Y₂VNi₉ [P4/mmm] / r2SCAN / net spin moment 0.00 μB per atom
Sr₁₂Zn₅In [Immm] / r2SCAN / number of electrons in occupied 3d states per Zn atom 10 / zinc 3d band centre (filled states only, Fermi level at zero) -7.21 eV / number of electrons in occupied 5s states per In atom 1.7 / indium 5s band centre (filled states only, Fermi level at zero) -4.80 eV / number of electrons in occupied 5p states per In atom 3.8 / indium 5p band centre (filled states only, Fermi level at zero) -0.77 eV
Cu₂WS₄ [P4̄2m] / r2SCAN + spin-orbit coupling / spin-orbit-induced spin splitting in the valence band 0.00 meV / spin splitting Δ_CB 28 meV / conduction-band spin-splitting constant α 0.34 eV Å
In₂Te₃ [P6₁] / r2SCAN+rVV10 / calculated density 5.66 g/cm³ / E_hull (compound itself excluded from the hull) 25 meV per atom / E_coh per atom 2.96 eV atom⁻¹ [measured: In2Te3 (F-43m): cohesive energy = 2.72 eV per atom (heats of formation); In2Te3 (sphalerite, F-43m): density = 5.8 g/cm³ (high-temperature form)]
Sc₂InSn [P4/mmm] / r2SCAN / Drude plasma energy ħΩ_p 4.38 eV / root-mean-square Fermi velocity 5.38 ×10⁵ m/s / ρλ 14.9 ×10⁻¹⁶ Ω m² / plasma frequency along the direction where it is lowest 3.79 eV / maximum Drude plasma frequency 4.65 eV / ρλ product along the best axis 13.7 ×10⁻¹⁶ Ω m²
Cu₂ScGaO₄ [P3̄m1], N incorporated on the O sublattice, site 2d at 1/3 2/3 0.42, in the growth that favours it most / r2SCAN with HSE06 band edges (remark: further charges may be stable) / ΔH_f (E_F = E_VBM + E_g/2) 2.90 eV
HgZn₃Se₂Te₂ [R3m], As incorporated on the Se sublattice (next to 1 Hg and 3 Zn), 12.5% As / HSE06 / calculated HOMO-LUMO gap 0.000 eV
Fm-3m Au(100) on Cmcm KCuO2(010) / r2SCAN+rVV10 / shortest interatomic distance across the interface 3.26 Å / interface dipole 2.19 eV
Ca₃Ga₃NbSi₂O₁₄ [P321] / r2SCAN / Ga quadrupolar coupling constant C_Q (absolute value) 20.3 MHz / highest zero-field quadrupole resonance frequency of the Ga nuclei 10.2 MHz / V_zz at the Nb nucleus -5.30 ×10²¹ V/m² / EFG asymmetry (Nb) 0.00 / Nb quadrupolar coupling constant C_Q (absolute value) 41.0 MHz / highest zero-field quadrupole resonance frequency of the Nb nuclei 6.83 MHz
Mg5Ga2Sn [I4/mcm], 119Sn Mössbauer spectrum / r2SCAN / Sn Mössbauer shift δ (w.r.t. CaSnO₃ or SnO₂) 2.09 mm/s / ΔE_Q(Sn) -0.20 mm/s / V_zz at the Sn nucleus 2.40 ×10²¹ V/m² / EFG asymmetry (Sn) 0.00
LaScHfIr2 [I-4m2] / r2SCAN / modulus of rigidity 9.6 GPa / Young's modulus (Y) 28.1 GPa / Poisson's ratio ν 0.46 / calculated density 11.2 g/cm³ / bulk modulus B 123 GPa / universal anisotropic index 16
TaCrP [P4/nmm] / r2SCAN / Cr quadrupolar coupling constant C_Q (absolute value) 18.2 MHz / highest zero-field quadrupole resonance frequency of the Cr nuclei 9.11 MHz / V_zz at the P nucleus 0.32 ×10²¹ V/m² / EFG asymmetry (P) 0.00
Na₂NbBr₆ [R3̄] / r2SCAN+rVV10 shifted to the HSE06 gap / calculated excess of the optical onset over the energy gap 0.13 eV / photon energy hν at the 10 per micron onset of direct absorption 1.55 eV / direct absorption coefficient at 589 nm 0.00 per μm / ideal PCE at 0.5 μm absorber thickness (direct transitions only) 11.2 %
Cu4TiTe4 [I-42m], holes / r2SCAN + spin-orbit coupling (remark: The undoped crystal's own electrons and holes change the coefficient by 10 μV/K or more up to 10¹⁹ per cm³ at 900 K, and the second set's often at heavier doping and lower temperature too. Those values hang on the gap, and on giving electrons and holes the same relaxation time. r2SCAN usually makes a gap too narrow. HSE06 gives these bands a gap of 1.47 eV) / S (300 K, doping 1e+18 cm⁻³) 602 μV/K / S (300 K, doping 1e+19 cm⁻³) 406 μV/K / S (300 K, doping 1e+20 cm⁻³) 227 μV/K / S (300 K, doping 1e+21 cm⁻³) 101 μV/K
ZrCl4 [P2/c], electrons / HSE06 + spin-orbit coupling / S (600 K, doping 1e+18 cm⁻³) -790 μV/K / S (600 K, doping 1e+19 cm⁻³) -592 μV/K / S (600 K, doping 1e+20 cm⁻³) -394 μV/K / S (600 K, doping 1e+21 cm⁻³) -198 μV/K
FeNiRh [Imm2] / r2SCAN / magnetization 1.54 T / spin polarization of the density of states at the Fermi level -66 %
GaTeI₇ [Pc] / r2SCAN+rVV10 / energy above the hull (EAH) 4 meV per atom / E_coh per atom 2.05 eV atom⁻¹ / calculated density 4.47 g/cm³ / formation energy E_f calculated with spin–orbit coupling (SOC) -0.301 eV atom⁻¹
Bi₆TeO₁₂ [R3̄], F incorporated on the O sublattice, site 18f at 0.04 0.2 0.39, in the growth that favours it most / r2SCAN+rVV10 with HSE06 band edges / ΔH_f (E_F = E_VBM + E_g/2) 0.32 eV
Np [P4/nmm], substitutional Zr atom (site 2 of 2), 1 in 32 / PBEsol / N(E) within ~0.4 eV of E_F 2.494 states/eV per atom
(210) pyrite-type MgTe₂ surface / r2SCAN / γ_surf 0.40 J m-2
CaPt₂SnSb [P2₁/m] / r2SCAN / density of states at the Fermi energy 0.39 per eV per atom
K2TeSe3 [P21/c] / r2SCAN + spin-orbit coupling / spin-orbit-induced spin splitting in the valence band 0.00 meV / VB spin-splitting coefficient α 0.00 eV Å / spin splitting Δ_CB 0.00 meV / conduction-band spin-splitting constant α 0.00 eV Å
YCu₈In₃ [R3m] / r2SCAN / modulus of rigidity 52.0 GPa / Young's modulus (Y) 136 GPa / Poisson's ratio ν 0.30 / calculated density 8.64 g/cm³ / bulk modulus B 116 GPa / universal anisotropic index 0.10
C2MgN2S2 [P21/c] / r2SCAN / calculated electronic band gap 3.67 eV